DFT results

SrHfO3 (P4/mbm) by r2SCAN meta-GGA => dω/dP of the highest-frequency Γ-point mode 5.78 cm⁻¹ per GPa, Grüneisen parameter γ of the highest Γ-point mode 1.18, frequency–pressure slope of the highest-lying Raman line 7.07 cm⁻¹ per GPa, lowest mode Grüneisen parameter among Γ-point phonons above 50 cm⁻¹ 0.07, hydrostatic bulk modulus 163 GPa, highest zone-centre vibrational wavenumber excluding the longitudinal-optical (LO) shift 797 cm^-1